DFT results

| Crystal | Symmetry | Theory | Result |
|---|---|---|---|
| Ge6SiC | P3m1 | N12 | cell volume V (Z = 1) 156.0 Å³; volume per atom 19.49 Å³ |
| roterbärite (CuPdBiSe3) | - | DFT-PBEsol | cell volume V (24 atoms) 526.6 Å³; volume per atom 21.94 Å³ |
| Cu2MnSiS3Se | Cm | optPBE-vdW | cell volume V 315.8 Å³; number of atoms in the cell 16; volume per atom 19.73 Å³ |
| AgRuF6 | R-3 | r2SCAN+rVV10 | cell volume V (hexagonal axes, Z = 3) 332.4 Å³ |
| SrS3 | Aea2 | optB88-vdW | cell volume V (Z = 4) 401.3 Å³ |
| cubic SrMnO3 | - | r2SCAN+U | cell volume V (Z = 1) 54.80 Å³ |
| SrCaGe | P4/nmm | DFT (r2SCAN) | cell volume V 189.9 Å³; number of formula units Z 2 |
| BaSrNb6O12 | R3m | DFT-PBEsol | cell volume V (hexagonal axes) 715.2 Å³; number of formula units Z 3 |
| Rb3Sc8S12 | C2/m | DFT (r2SCAN) | cell volume V (Z = 2) 995.4 Å³ |
| Y2Co3IrP4 | P-4m2 | DFT (r2SCAN) | cell volume V 141.8 Å³; number of atoms in the cell 10 |
| Au2In2Bi | P-3m1 | DFT (r2SCAN) | cell volume V (5 atoms) 125.8 Å³ |
| YRu2P2 | I4/mmm | DFT (LDA) | cell volume V (Z = 2) 149.7 Å³ |
| NaCsSe | P4/nmm | WC | cell volume V (6 atoms) 214.6 Å³ |
| Tl2GeIBr3 | I4mm | r2SCAN+rVV10 | cell volume V 487.8 Å³; number of atoms in the cell 14 |
| Hf4Se | I-42d | DFT-PBEsol | cell volume V 412.5 Å³; number of atoms in the cell 20 |
| hcp Er | - | RPBE | cell volume V 64.48 Å³; number of atoms in the cell 2 |
| Fe2HfF8 | I-42m | r2SCAN+rVV10 | cell volume V 255.1 Å³; number of atoms in the cell 22; volume per atom 11.59 Å³ |
| CsGaSnTe4 | P4/nbm | r2SCAN+rVV10 | cell volume V (Z = 2) 571.9 Å³ |
| WHfSi3C5 | P3m1 | DFT (r2SCAN) | cell volume V (10 atoms) 119.3 Å³; volume per atom 11.93 Å³ |
| Ga2Al2PAs3 | Cm | DFT (r2SCAN) | cell volume V 354.9 Å³; number of formula units Z 2 |
| NbP | I41md | DFT (r2SCAN) | cell volume V (8 atoms) 127.8 Å³ |
| ScSbO4 | P2/c | DFT (r2SCAN) | cell volume V 139.9 Å³; number of formula units Z 2 |
| Al2GaP2As | I-4m2 | PBE+D3(BJ) | cell volume V 253.6 Å³; number of atoms in the cell 12; volume per atom 21.13 Å³ |
| TiWSSe3 | P3m1 | rev-vdW-DF2 | cell volume V 124.2 Å³; number of formula units Z 1; volume per atom 20.69 Å³ |